DFT results

SnWSe4 (P2/m) (at 1 GPa) was studied in rev-vdW-DF2, where its longest center-to-vertex distance in the Sn coordination polyhedron equals 2.801 Å and its relative change in volume ΔV/V_0 equals -2.633 %. GaAlSb2 (P-4m2) (+2.4% biaxial strain in the (001) plane) was studied in DFT-r2SCAN (remark: doubtful), where its effective mass of electrons equals 0.12 m₀. ruarsite (RuAsS) (P2_1/c) was studied in DFT-r2SCAN, where its ρ equals 7.09 g cm⁻³, its energy relative to competing phases equals -21 meV/atom and its cohesive energy of the solid equals 4.64 eV/atom. Measurements on it find a density of 7.08 g/cm³ (ruarsite). Within DFT-r2SCAN, Cs2Mn4SnTe3 (Amm2) is found to have a calculated band gap of 0.90 eV. monoclinic Au3CuI4 (C2/m) was studied in r2SCAN+D4, where its heat of formation equals -0.06 eV/atom. rhombohedral ZnCu3S8 (R-3) was studied in DFT-r2SCAN, where its photon-energy span of the optically clear window above the lowest-lying plasmon mode equals 0.00 eV, its width of the photon-energy interval showing hyperbolic behaviour equals 0.00 eV, its C* equals 21, its lightness in CIE L*a*b* colour space equals 48, its colour coordinate a* equals -9 and its CIELAB yellow-blue coordinate b* equals -19. Within DFT-PBEsol, wurtzite aluminum antimonide (P6_3mc) (-0.75% biaxial strain parallel to (10-10)) is found to have a lowest zone-centre optic mode frequency (negative when imaginary) of 41.72 1/cm. orthorhombic Fe5B2 (Cmmm) (double counting: fixed, kelvin: 600) was studied in PBEsol+DMFT at 600 K with a fixed double counting, where its magnetic-ion contribution to the states at the poorer edge of the DMFT gap (0 if there is no gap or a wide band sets it) equals 0.0 %.